DFT results

YMn2O6 in P-31m / BEEF-vdW / total spin moment per formula unit 5.00 μB
Pb4LaTe5 in I4/mmm / r²SCAN / total spin moment per formula unit 0.00 μB
wurtzite-derived Zn₂SbN₃ in Cmc2₁ / HSE06 / total spin moment per formula unit 0.00 μB
KTaN₂ in P6₃/mmc / r²SCAN / total spin moment per formula unit 0.00 μB
TiNb₅C₄ in C2/m / r²SCAN / total spin moment per formula unit 0.00 μB
LaIrSbO₆ in P-31c / PBEsol+SOC / total spin moment per formula unit 0.20 μB
LiMnFeO₄ in Imma / r²SCAN / total spin moment per formula unit 2.00 μB
P2MnFeO6 in R3m / r²SCAN / total spin moment per formula unit 0.03 μB
A-type Nd₂O₃ / PBE (remark: other calculations of this phase find no net moment) / total spin moment per formula unit 6.0 μB
ScTi₄N₆ in Cmcm / r²SCAN / total spin moment per formula unit 0.00 μB
BiCdSe₂Cl in C2/m / r2SCAN+rVV10 / total spin moment per formula unit 0.00 μB
NaCoNiF6 in P42nm / r²SCAN (remark: another spin order may be lower) / total spin moment per formula unit 2.00 μB
LaAlN₂ in P3₁21 / r²SCAN / total spin moment per formula unit 0.00 μB
HgSO₄ in F-43m / r²SCAN / total spin moment per formula unit 0.00 μB
Gd2Ni7 in R-3m / r²SCAN / total spin moment per formula unit 12.5 μB
Ba₃Ti₄O₉ in C2 / r2SCAN+U / total spin moment per formula unit 0.00 μB